crystal & space group & case & observed & functional & remark & formation energy [eV per atom] \\
\hline
YScAg2 & P4/mmm & - & - & DFT (r2SCAN) & - & -0.29 \\
Nd3Cu3Sb4 & R3m, No. 160 & - & - & r²SCAN+rVV10 & - & -0.78 \\
matlockite-type BiOCl & - & - & formation enthalpy = -369 kJ/mol (tetragonal) & HSE06+D3 & - & -1.35 \\
ordered Cd0.25Hg0.75S0.25Te0.75 & Amm2, No. 38 & - & - & DFT (LDA) & - & -0.22 \\
Sc2CoRu2Ir & C2/m, No. 12 & - & - & MACE-MPA-0 (machine-learned potential) & - & -0.47 \\
NbNi4Pt & F-43m, No. 216 & - & - & DFT (r2SCAN) & - & -0.36 \\
Sr2FeCuO4 & Amm2, No. 38 & 1 + 1 superlattice & - & SCAN+rVV10 & doubtful: it includes the strain energy of another functional's geometry & -2.16 \\
Ti3Li & P4/mmm, No. 123 & - & - & WC & doubtful: it includes the strain energy of another functional's geometry & 0.16 \\